DFT results

According to r²SCAN+rVV10, Sn2Pb2STe2Se (Pm) has an avg. NN distance at the Pb site (3 neighbors) of 2.976 Å.